When monoclinic ordered CdSiAs0.5P1.5 (#5) is calculated with DFT (r2SCAN), the unit cell volume (16 atoms) is 350.1 Å³. We ran DFT (r2SCAN) on Ca4Au10In3 (Cmce) and found that its unit cell volume is 1424 Å³, its number of formula units Z is 4 and its volume per atom is 20.94 Å³. We ran rVV10 on tetragonal O4PY and found that its conventional cell volume is 294.2 Å³, its number of formula units Z is 4 and its volume per atom is 12.26 Å³. When MgCu4Sn (F-43m) is calculated with SCAN+rVV10, the volume of the conventional unit cell is 332.8 Å³ and the number of atoms in the cell is 24. We ran GFN1-xTB (tight binding) on hexagonal ordered Ge0.5Si0.5C (#187) (remark: doubtful: it relaxed to a cell whose proportions differ from the given one's by over 8%) and found that its volume of the unit cell (4 atoms) is 71.70 Å³. When TiTaRu4Al2 (R-3m) is calculated with PET-OMAD-S (machine-learned potential), the cell volume V (hexagonal axes, Z = 3) is 335.7 Å³ and the volume per atom is 13.99 Å³. When orthorhombic RhTa (#63) is calculated with DFT-LDA, the cell volume is 123.3 Å³, the number of formula units Z is 4 and the volume per atom is 15.42 Å³. We ran HISS on cubic NbNi4Rh (#216) and found that its unit-cell volume is 281.3 Å³ and its number of formula units Z is 4. We ran AM05 on hexagonal SZn and found that its cell volume is 77.57 Å³ and its number of atoms in the cell is 4. When hexagonal LaNi (#194) is calculated with DFT (r2SCAN), the volume of the conventional unit cell (Z = 2) is 92.08 Å³. When C18H10Cl2N2O4 (P21/c) is calculated with SCAN+rVV10, the volume of the unit cell (Z = 2) is 690.2 Å³. When rhombohedral Cd2LuNbO6 (#146) is calculated with hybrid DFT (HSE06), the unit cell volume (hexagonal axes, 30 atoms) is 395.7 Å³. When tetragonal ordered PtGe0.5Si0.5 (#99) is calculated with DFT (PBEsol), the unit cell volume (4 atoms) is 60.14 Å³ and the volume per atom is 15.04 Å³. When tetragonal Al2Ga3InN6 (#115) is calculated with DFT (r2SCAN), the conventional cell volume (Z = 1) is 140.4 Å³. We ran DFT (r2SCAN) on hexagonal C2GaSc2Ta (#194) and found that its volume of the conventional unit cell is 175.2 Å³ and its number of formula units Z is 2. When tetragonal NbO6SnSr2 (#123) is calculated with SevenNet-0 (machine-learned potential), the cell volume (10 atoms) is 139.5 Å³.